First-principles data

| compound | theory | energy gain from the polar distortion [meV atom⁻¹] | polarisation switching energy barrier E_b [meV atom⁻¹] |
|---|---|---|---|
| cervantite (SbO2) | r²SCAN, an upper bound | 3.1 | 3.1 |